DFT results

We ran r²SCAN on Ba2RuNbO6 in Fm-3m, no. 225 and found that its 2p-projected electron count per O site in the occupied bands is 5.0 and its barycentre of the filled part of the O 2p band referenced to the Fermi energy is -4.37 eV.

We ran r2SCAN+rVV10 on Tl2UGeS4 in P2/m, no. 10 and found that its 6s-projected electron count per Tl site in the occupied bands is 1.9, its occupied Tl 6s band centre relative to the VBM is -5.16 eV, its 6p-projected electron count per Tl site in the occupied bands is 0.9, its 6d-projected electron count per U site in the occupied bands is 2.4, its 5f-projected electron count per U site in the occupied bands is 2.9 and its occupied U 5f band centre relative to the VBM is -1.03 eV.

When Bi2ZnMnO6 in P4mm is calculated with r2SCAN+U, the 3d-projected electron count per Mn site in the occupied bands is 4.8, the occupied Mn 3d band centre relative to the VBM is -4.06 eV, the 2p-projected electron count per O site in the occupied bands is 5.0 and the occupied O 2p band centre relative to the VBM is -3.02 eV.

When Ca3Fe4P4 in I-43m is calculated with r²SCAN, the 3d-projected electron count per Fe site in the occupied bands is 6.9, the occupied Fe 3d band centre relative to the VBM is -2.40 eV, the 3p-projected electron count per P site in the occupied bands is 4.3 and the occupied P 3p band centre relative to the VBM is -3.86 eV.

We ran r²SCAN on Sc4IrPd2Zn in R-3m, no. 166 and found that its 3d-projected electron count per Zn site in the occupied bands is 9.9 and its barycentre of the filled part of the Zn 3d band referenced to the Fermi energy is -7.40 eV.

We ran r²SCAN on Sc4PdPt2Au in R-3m, no. 166 and found that its 3d-projected electron count per Sc site in the occupied bands is 1.8, its barycentre of the filled part of the Sc 3d band referenced to the Fermi energy is -2.73 eV, its 4d-projected electron count per Pd site in the occupied bands is 9.3, its barycentre of the filled part of the Pd 4d band referenced to the Fermi energy is -3.61 eV, its 5d-projected electron count per Pt site in the occupied bands is 9.0 and its barycentre of the filled part of the Pt 5d band referenced to the Fermi energy is -3.75 eV.

We ran r2SCAN+rVV10 on TlGeI2Br in I4cm and found that its 5p-projected electron count per I site in the occupied bands is 5.2, its occupied I 5p band centre relative to the VBM is -2.79 eV, its 4p-projected electron count per Br site in the occupied bands is 5.3 and its occupied Br 4p band centre relative to the VBM is -3.34 eV.

When Cs2RbTlCl4 in P2/m, no. 10 is calculated with r2SCAN+rVV10, the 5p-projected electron count per Cs site in the occupied bands is 6.0, the occupied Cs 5p band centre relative to the VBM is -6.73 eV, the 4p-projected electron count per Rb site in the occupied bands is 6.0, the occupied Rb 4p band centre relative to the VBM is -9.01 eV, the 6s-projected electron count per Tl site in the occupied bands is 1.9 and the occupied Tl 6s band centre relative to the VBM is -2.96 eV.

We ran r2SCAN+rVV10 on C4H5AgN2 in P2_1/c, no. 14 and found that its 1s-projected electron count per H site in the occupied bands is 0.6 and its occupied H 1s band centre relative to the VBM is -5.75 eV.

We ran r2SCAN+rVV10 on C8H12N6O6 in P21/c and found that its 2p-projected electron count per C site in the occupied bands is 2.0, its occupied C 2p band centre relative to the VBM is -6.59 eV, its 1s-projected electron count per H site in the occupied bands is 0.5, its occupied H 1s band centre relative to the VBM is -8.36 eV, its 2p-projected electron count per O site in the occupied bands is 4.6 and its occupied O 2p band centre relative to the VBM is -4.10 eV.

When Pd8AlSn2 in Immm, no. 71 is calculated with r²SCAN, the 4d-projected electron count per Pd site in the occupied bands is 9.4, the barycentre of the filled part of the Pd 4d band referenced to the Fermi energy is -2.90 eV, the 3p-projected electron count per Al site in the occupied bands is 1.9, the barycentre of the filled part of the Al 3p band referenced to the Fermi energy is -3.84 eV, the 5s-projected electron count per Sn site in the occupied bands is 1.3 and the barycentre of the filled part of the Sn 5s band referenced to the Fermi energy is -8.10 eV.

When Rb3La2YSe6 in C2/m, no. 12 is calculated with r2SCAN+rVV10, the 4p-projected electron count per Se site in the occupied bands is 4.9 and the occupied Se 4p band centre relative to the VBM is -1.16 eV.

When SrPt4Sn12 in Im-3, no. 204 is calculated with r²SCAN, the 5d-projected electron count per Pt site in the occupied bands is 9.0, the barycentre of the filled part of the Pt 5d band referenced to the Fermi energy is -3.61 eV, the 5s-projected electron count per Sn site in the occupied bands is 1.5, the barycentre of the filled part of the Sn 5s band referenced to the Fermi energy is -7.04 eV, the 5p-projected electron count per Sn site in the occupied bands is 2.6 and the barycentre of the filled part of the Sn 5p band referenced to the Fermi energy is -2.85 eV.

When LaRh2SnSb in P4/nmm, no. 129 is calculated with r²SCAN, the 5s-projected electron count per Sn site in the occupied bands is 1.3, the barycentre of the filled part of the Sn 5s band referenced to the Fermi energy is -7.88 eV, the 5p-projected electron count per Sn site in the occupied bands is 2.6, the barycentre of the filled part of the Sn 5p band referenced to the Fermi energy is -3.13 eV, the 5s-projected electron count per Sb site in the occupied bands is 1.5 and the barycentre of the filled part of the Sb 5s band referenced to the Fermi energy is -10.22 eV.

We ran r²SCAN on Hf2BiAs in R3m, no. 160 and found that its 5d-projected electron count per Hf site in the occupied bands is 3.2, its barycentre of the filled part of the Hf 5d band referenced to the Fermi energy is -3.02 eV, its 6s-projected electron count per Bi site in the occupied bands is 1.6, its barycentre of the filled part of the Bi 6s band referenced to the Fermi energy is -11.62 eV, its 6p-projected electron count per Bi site in the occupied bands is 3.6 and its barycentre of the filled part of the Bi 6p band referenced to the Fermi energy is -3.23 eV.

We ran r2SCAN+rVV10 on ammonium beryllium borate fluoride (NH4Be2(BO3)F2) in R3, no. 146 and found that its 2p-projected electron count per O site in the occupied bands is 5.0, its occupied O 2p band centre relative to the VBM is -2.64 eV, its 2p-projected electron count per F site in the occupied bands is 5.7 and its occupied F 2p band centre relative to the VBM is -1.85 eV.

We ran r²SCAN on ZrTa2P in Cmcm, no. 63 and found that its 4d-projected electron count per Zr site in the occupied bands is 3.1, its barycentre of the filled part of the Zr 4d band referenced to the Fermi energy is -2.00 eV, its 5d-projected electron count per Ta site in the occupied bands is 4.1, its barycentre of the filled part of the Ta 5d band referenced to the Fermi energy is -2.24 eV, its 3p-projected electron count per P site in the occupied bands is 3.6 and its barycentre of the filled part of the P 3p band referenced to the Fermi energy is -4.99 eV.

When W2MoAl4Ge2 in C2, no. 5 is calculated with r²SCAN, the 5d-projected electron count per W site in the occupied bands is 5.2, the barycentre of the filled part of the W 5d band referenced to the Fermi energy is -2.42 eV, the 4d-projected electron count per Mo site in the occupied bands is 5.6, the barycentre of the filled part of the Mo 4d band referenced to the Fermi energy is -2.17 eV, the 3p-projected electron count per Al site in the occupied bands is 2.1 and the barycentre of the filled part of the Al 3p band referenced to the Fermi energy is -3.89 eV.

We ran r²SCAN on Sr2Rh3PtSb4 in P-4m2, no. 115 and found that its 4d-projected electron count per Rh site in the occupied bands is 8.6, its barycentre of the filled part of the Rh 4d band referenced to the Fermi energy is -2.49 eV, its 5d-projected electron count per Pt site in the occupied bands is 9.2, its barycentre of the filled part of the Pt 5d band referenced to the Fermi energy is -3.55 eV, its 5s-projected electron count per Sb site in the occupied bands is 1.6 and its barycentre of the filled part of the Sb 5s band referenced to the Fermi energy is -10.09 eV.

We ran r2SCAN+rVV10 on C3H12Ag2Br2N6S3 in P2/c, no. 13 and found that its 4d-projected electron count per Ag site in the occupied bands is 9.9, its occupied Ag 4d band centre relative to the VBM is -2.84 eV, its 2p-projected electron count per C site in the occupied bands is 1.9, its occupied C 2p band centre relative to the VBM is -6.75 eV, its 2p-projected electron count per N site in the occupied bands is 4.0 and its occupied N 2p band centre relative to the VBM is -6.57 eV.

When Pt4GaAl3 in R3, no. 146 is calculated with r²SCAN, the 5d-projected electron count per Pt site in the occupied bands is 9.0, the barycentre of the filled part of the Pt 5d band referenced to the Fermi energy is -3.93 eV, the 4s-projected electron count per Ga site in the occupied bands is 1.1, the barycentre of the filled part of the Ga 4s band referenced to the Fermi energy is -7.65 eV, the 4p-projected electron count per Ga site in the occupied bands is 2.3 and the barycentre of the filled part of the Ga 4p band referenced to the Fermi energy is -4.60 eV.

When CaNi4Ag in F-43m is calculated with r²SCAN, the 3d-projected electron count per Ni site in the occupied bands is 8.9, the barycentre of the filled part of the Ni 3d band referenced to the Fermi energy is -1.61 eV, the 4d-projected electron count per Ag site in the occupied bands is 9.9 and the barycentre of the filled part of the Ag 4d band referenced to the Fermi energy is -4.76 eV.

We ran r2SCAN+rVV10 on C9H8N2S in P4_3, no. 78 and found that its 3p-projected electron count per S site in the occupied bands is 3.8 and its occupied S 3p band centre relative to the VBM is -4.11 eV.

We ran r²SCAN on Eu2Pt3CuSi4 in P-4m2, no. 115 and found that its 5d-projected electron count per Eu site in the occupied bands is 2.0, its barycentre of the filled part of the Eu 5d band referenced to the Fermi energy is -3.43 eV, its 4f-projected electron count per Eu site in the occupied bands is 6.7, its barycentre of the filled part of the Eu 4f band referenced to the Fermi energy is -0.37 eV, its 5d-projected electron count per Pt site in the occupied bands is 8.9 and its barycentre of the filled part of the Pt 5d band referenced to the Fermi energy is -4.34 eV.

When RbHg2UCl6 in P-3m1 is calculated with r2SCAN+rVV10, the 4p-projected electron count per Rb site in the occupied bands is 6.0, the occupied Rb 4p band centre relative to the VBM is -9.65 eV, the 5d-projected electron count per Hg site in the occupied bands is 10, the occupied Hg 5d band centre relative to the VBM is -4.02 eV, the 6d-projected electron count per U site in the occupied bands is 2.5 and the 5f-projected electron count per U site in the occupied bands is 2.7.

When Mg14CoVO16 in Pmmm is calculated with r2SCAN+U, the 3d-projected electron count per Co site in the occupied bands is 7.2, the occupied Co 3d band centre relative to the VBM is -4.47 eV, the 3d-projected electron count per V site in the occupied bands is 3.6, the occupied V 3d band centre relative to the VBM is -1.16 eV, the 2p-projected electron count per O site in the occupied bands is 5.5 and the occupied O 2p band centre relative to the VBM is -4.97 eV.

When SrAl2Ge2O8 in C2/c, no. 15 is calculated with r²SCAN, the 3p-projected electron count per Al site in the occupied bands is 0.7, the occupied Al 3p band centre relative to the VBM is -2.83 eV, the 4s-projected electron count per Ge site in the occupied bands is 0.5, the occupied Ge 4s band centre relative to the VBM is -6.86 eV, the 4p-projected electron count per Ge site in the occupied bands is 1.0 and the occupied Ge 4p band centre relative to the VBM is -3.64 eV.

We ran r²SCAN on disodium disilicate (Na2Si2O5) in P2_1/c, no. 14 and found that its 3p-projected electron count per Si site in the occupied bands is 0.9, its occupied Si 3p band centre relative to the VBM is -4.38 eV, its 2p-projected electron count per O site in the occupied bands is 5.2 and its occupied O 2p band centre relative to the VBM is -2.40 eV.

We ran r²SCAN on LaYRh in P2_1/c, no. 14 and found that its 5d-projected electron count per La site in the occupied bands is 2.1, its barycentre of the filled part of the La 5d band referenced to the Fermi energy is -2.02 eV, its 4f-projected electron count per La site in the occupied bands is 0.2, its barycentre of the filled part of the La 4f band referenced to the Fermi energy is -2.19 eV, its 4d-projected electron count per Y site in the occupied bands is 1.7 and its barycentre of the filled part of the Y 4d band referenced to the Fermi energy is -1.89 eV.

When Cs6WP4 in P6_3mc, no. 186 is calculated with r2SCAN+rVV10, the 5p-projected electron count per Cs site in the occupied bands is 5.9, the occupied Cs 5p band centre relative to the VBM is -9.79 eV, the 5d-projected electron count per W site in the occupied bands is 4.8, the 3p-projected electron count per P site in the occupied bands is 4.3 and the occupied P 3p band centre relative to the VBM is -1.57 eV.

When LaIn2Ge in P4/mmm, no. 123 is calculated with r²SCAN, the 5p-projected electron count per In site in the occupied bands is 1.7, the barycentre of the filled part of the In 5p band referenced to the Fermi energy is -2.85 eV, the 4s-projected electron count per Ge site in the occupied bands is 1.5, the barycentre of the filled part of the Ge 4s band referenced to the Fermi energy is -7.90 eV, the 4p-projected electron count per Ge site in the occupied bands is 2.5 and the barycentre of the filled part of the Ge 4p band referenced to the Fermi energy is -2.20 eV.

When Ca3TaNb3N8 in R-3m is calculated with r²SCAN, the 5d-projected electron count per Ta site in the occupied bands is 2.7, the barycentre of the filled part of the Ta 5d band referenced to the Fermi energy is -5.15 eV, the 4d-projected electron count per Nb site in the occupied bands is 3.0, the barycentre of the filled part of the Nb 4d band referenced to the Fermi energy is -4.70 eV, the 2p-projected electron count per N site in the occupied bands is 4.3 and the barycentre of the filled part of the N 2p band referenced to the Fermi energy is -4.16 eV.